Q: What does EAM (force field) give for the Co-Pt-Cu-Ni compound CoPt3Cu3Ni (C2, monoclinic)?
A: The unit cell volume is 196.0 Å³ and the number of atoms in the cell is 16.

Q: What does LDA give for the Mg-Hf-Zr-Ag compound MgHfZrAg (P4mm, tetragonal)?
A: The conventional cell volume (Z = 1) is 78.40 Å³.

Q: What does r²SCAN+D3(BJ) give for C2H6Hg (P2_1/c, monoclinic)?
A: The conventional cell volume is 191.3 Å³ and the number of formula units Z is 2.

Task: estimate the r²SCANh result for Cs2Hg3S4 (Ibam).
Answer: conventional cell volume 1081 Å³ and number of formula units Z 4

Q: What does r²SCAN give for W3Co2Al3 (P-62m)?
A: The unit cell volume is 114.0 Å³, the number of formula units Z is 1 and the volume per atom is 14.25 Å³.

Task: estimate the PBE+D4+U result for magnesium indium aluminum oxide (MgInAlO4) (R3m, rhombohedral).
Answer: cell volume V (hexagonal axes, Z = 3) 236.8 Å³

Q: What does HSE06 give for Er2Sn2O7 pyrochlore?
A: The unit-cell volume is 1099 Å³ and the number of formula units Z is 8.

Q: What does MACE-MPA-0 (machine-learned potential) give for Nb2GeAs (P6_3/mmc, hexagonal) (remark: doubtful: it relaxed to a cell whose proportions differ from the given one's by over 8%)?
A: The unit cell volume is 143.9 Å³, the number of atoms in the cell is 8 and the volume per atom is 17.98 Å³.

Task: estimate the SevenNet-l3i5 (machine-learned potential) result for tantalum titanium carbide (Ta2TiC3) (P-3m1, trigonal).
Answer: unit cell volume (6 atoms) 65.67 Å³

Task: estimate the r²SCAN result for the Ta-Ti compound Ta2Ti5 (C2/m, monoclinic).
Answer: volume of the conventional unit cell 244.4 Å³ and number of atoms in the cell 14

Q: What does HSE06+D3 give for Li4BaAs2 (R-3m)?
A: The volume of the conventional unit cell (hexagonal axes, 21 atoms) is 396.1 Å³.

Task: estimate the r²SCANh result for Be7B2C3 (P6_3mc, hexagonal).
Answer: cell volume V (Z = 2) 163.9 Å³ and volume per atom 6.830 Å³

Task: estimate the r²SCAN+U result for BaLu7W8O32 (P1).
Answer: cell volume (48 atoms) 585.1 Å³

Q: What does HISS give for the Pt-Ag compound Pt5Ag4 (I4/mmm, tetragonal)?
A: The unit cell volume is 286.5 Å³ and the number of atoms in the cell is 18.

Q: What does r²SCAN give for zirconium lead oxide (ZrPbO4) (Cmmm, orthorhombic)?
A: The volume of the conventional unit cell (12 atoms) is 162.2 Å³.

Q: What does PBEsol give for lead tin selenide (PbSnSe2) (R-3m, rhombohedral)?
A: The cell volume (hexagonal axes) is 326.7 Å³, the number of formula units Z is 3 and the volume per atom is 27.22 Å³.

Task: estimate the r²SCAN result for the Co-Cu-Au compound CoCuAu8 (Cmmm, orthorhombic) (remark: not the ground state).
Answer: unit-cell volume 328.8 Å³ and number of atoms in the cell 20

Q: What does vdW-DF give for potassium lithium titanium selenide (K2Li2TiSe4) (C222, orthorhombic)?
A: The unit cell volume (18 atoms) is 525.6 Å³ and the volume per atom is 29.20 Å³.

Q: What does r²SCAN give for calcium cerium bismuth oxide (CaCeBi2O6) (P-1, triclinic)?
A: The unit cell volume is 302.8 Å³, the number of atoms in the cell is 20 and the volume per atom is 15.14 Å³.

Q: What does MACE-MPA-0 (machine-learned potential) give for Sc4PAsBi2 (P2/m, monoclinic)?
A: The unit cell volume is 184.6 Å³, the number of atoms in the cell is 8 and the volume per atom is 23.07 Å³.

Q: What does PBEsol give for scandium manganese zirconium oxide (Sc2MnZrO6) (R3, rhombohedral)?
A: The volume of the unit cell (hexagonal axes, Z = 3) is 353.0 Å³.

Q: What does r²SCAN give for hafnium tin carbide (Hf6Sn3C4) (R3m, rhombohedral)?
A: The cell volume (hexagonal axes, Z = 3) is 644.3 Å³ and the volume per atom is 16.52 Å³.

Q: What does PBEsol give for tantalum aluminum carbide (Ta3Al2C) (P4_132, cubic)?
A: The volume of the conventional unit cell (Z = 4) is 347.4 Å³.

Q: What does r²SCAN give for K5Li3Ba4Mg4H24 (R3m)?
A: The unit cell volume (hexagonal axes) is 1699 Å³ and the number of formula units Z is 3.

Task: estimate the PBEsol result for iron silicide (FeSi) (P2_1/c, monoclinic).
Answer: volume of the unit cell (8 atoms) 85.86 Å³

Task: estimate the r²SCAN+rVV10 result for BiSiSe3 (R-3).
Answer: unit cell volume (hexagonal axes) 822.0 Å³ and number of formula units Z 6

Task: estimate the MACE-MPA-0+D3(BJ) (machine-learned potential) result for HfZrSi2O8 (Cmm2, orthorhombic).
Answer: volume of the conventional unit cell 242.7 Å³ and number of formula units Z 2

Task: estimate the MS-PBEl result for HfZr5Au2N2 (I4/mmm).
Answer: volume of the conventional unit cell (20 atoms) 348.2 Å³ and volume per atom 17.41 Å³

Task: estimate the PBEsol result for the Al-Y compound Al5Y (P4/mmm, tetragonal).
Answer: unit cell volume (6 atoms) 112.7 Å³

Q: What does r²SCAN+D3(BJ) give for HgB2C8N8 (P-3m1, trigonal)?
A: The unit cell volume is 310.4 Å³ and the number of atoms in the cell is 19.

Q: What does r²SCAN+rVV10 give for Sc2SbTe5 (Pm, monoclinic)?
A: The unit-cell volume is 2498 Å³ and the number of formula units Z is 10.

Q: What does r²SCAN give for cobalt iridium silicide (CoIrSi4) (R-3m, rhombohedral)?
A: The volume of the conventional unit cell (hexagonal axes, Z = 3) is 248.8 Å³.